Calculated properties

Calculations on FeRhO₃ [No. 148] with r2SCAN+U yield an E(trial's own order) − E(lowest order found, collinear or not) of 0.0 meV per magnetic atom, an energy gain of noncollinear order at fixed geometry of 0.0 meV per magnetic atom, an energy gain of noncollinear order over the lowest collinear state of 0.0 meV per magnetic atom, a noncoplanar stabilization energy relative to the most stable coplanar or collinear spin configuration of 0.0 meV per magnetic atom, a ΔE = E(FM) − E(lowest order, noncollinear included) of 23 meV per magnetic atom and a magnetization allowing for noncollinear spins of 0.00 T.